Formula, Functional, Remark, Vibrational entropy S_vib at 300 K [k_B per atom], E_ZPE [meV per atom]
LaSiAlOx glass (La:Si:Al = 59:30:11), r2SCAN+rVV10, a learned potential made the glass, 2.55, 71.6
amorphous Co70B18Fe12, r2SCAN, a learned potential made the glass, 3.12, 46.7
"C:H glass (14 at.% H, mass density 2.165 g cm⁻³)", r2SCAN+rVV10, a learned potential made the glass, 0.646, 186
amorphous Si41Al30La29 oxynitride with 32% N, r2SCAN+rVV10, a learned potential made the glass, 2.00, 87.4
"Si0.544C0.114N0.342:H glass (21 at.% H, mass density 2.401 g cm⁻³)", r2SCAN+rVV10, a learned potential made the glass, 1.30, 129
SnZnMgOx glass (Sn:Zn:Mg = 57:27:16), r2SCAN+rVV10, a learned potential made the glass, 2.42, 66.6
"Ta–B–N glass (50 at.% Ta, 22 at.% B and 28 at.% N)", r2SCAN, a learned potential made the glass, 2.74, 63.9
amorphous Mo60Si40, r2SCAN, a learned potential made the glass, 3.22, 43.3
"Si-Al-O-N glass (cation ratio Si:Al = 66:34, N/(N+O) = 0.45)", r2SCAN+rVV10, a learned potential made the glass, 1.43, 103
amorphous C59H41 at 1.643 g/cm³, r2SCAN+rVV10, a learned potential made the glass, 0.723, 223
indium gallium tin oxide glass (In0.38Ga0.35Sn0.27O1.635), r2SCAN+rVV10, a learned potential made the glass, 2.47, 66.5
"non-crystalline Co–Nb–Ta (83 at.% Co, 12 at.% Nb and 5 at.% Ta)", r2SCAN, a learned potential made the glass; some cells are partly ordered, 3.75, 34.6
amorphous Zr21Si10Te69 oxide, r2SCAN+rVV10, a learned potential made the glass, 2.68, 67.2
"Si-Al-Ca-O-N glass (cation ratio Si:Al:Ca = 65:30:5, N/(N+O) = 0.52)", r2SCAN+rVV10, a learned potential made the glass, 1.46, 102
GePbOx glass (Ge:Pb = 50:50), r2SCAN+rVV10, a learned potential made the glass, 3.16, 61.7
"Ta–Hf–N glass (60 at.% Ta, 35 at.% Hf and 5 at.% N)", r2SCAN, a learned potential made the glass; some cells are partly ordered, 4.88, 25.2
non-crystalline CaZrCu (atomic ratio Ca:Zr:Cu = 40:40:20), r2SCAN, a learned potential made the glass; the alloy has partly unmixed, 4.92, 23.2
"SiN glass (atomic ratio Si:N = 48:52, mass density 2.686 g cm⁻³)", r2SCAN+rVV10, a learned potential made the glass, 1.34, 102
indium tin oxide glass (In0.6Sn0.4O1.7), r2SCAN+rVV10, a learned potential made the glass, 2.55, 63.8
SiLaAlOx glass (Si:La:Al = 60:24:16), r2SCAN+rVV10, a learned potential made the glass, 2.03, 90.9
"Ge–Si–P–Se glass (16 at.% Ge, 11 at.% Si, 6 at.% P and 67 at.% Se)", r2SCAN+rVV10, a learned potential made the glass, 4.52, 33.6
TiHfYOx glass (Ti:Hf:Y = 65:25:10), r2SCAN+rVV10, a learned potential made the glass, 2.19, 72.1
"Ge–Si–Se glass (25 at.% Ge, 22 at.% Si and 53 at.% Se)", r2SCAN+rVV10, a learned potential made the glass, 4.31, 34.9
"Hf-Zr-Al-Si-O-N glass (cation ratio Hf:Zr:Al:Si = 68:17:10:5, N/(N+O) = 0.2)", r2SCAN+rVV10, a learned potential made the glass, 2.31, 71.8